Crystal & Space group & Case & Method & n-type carrier mobility at 300 K computed with AMSET [cm²/(V s)] & AMSET electron mobility along the second-best axis at 300 K [cm²/(V s)] & Fröhlich scattering fraction for electrons in the impurity-free crystal at 300 K [%] & 1/τ$_{POP}$ (electrons, pure crystal, 300 K) [per ps] & μ$_{e}$ (n = 10¹⁹ cm⁻³, 300 K, AMSET) [cm²/(V s)] & Electron conductivity σ$_{n}$ at 300 K (10¹⁹ electrons/cm³, AMSET) [S/cm] \\
\hline
Cd$_{4}$In$_{6}$Sb$_{12}$Te & I-43m & temperature: 300, bands: hse06, carriers: electrons, doping: 19 & AMSET without the carriers' screening of phonons (r2SCAN's bands fitted to HSE06's, with spin-orbit coupling) & 104 & 104 & 82 & 14.2 & 59 & 94 \\
Rb$_{2}$CuScCl$_{6}$ & Fm-3m & temperature: 300, bands: hse06, carriers: electrons, doping: 19 & AMSET without the carriers' screening of phonons (r2SCAN's bands fitted to HSE06's, with spin-orbit coupling) & 0.0 & 0.0 & 97 & 1143.1 & 0.0 & 0.00 \\